Tl₂GeCl₆ (Fm3̄m), start: HSE06 | G0W0@HSE06 | smallest direct quasiparticle gap from G0W0 on top of HSE06 4.47 eV | excess of the smallest direct quasiparticle bandgap over the fundamental one in one-shot GW from HSE06 0.22 eV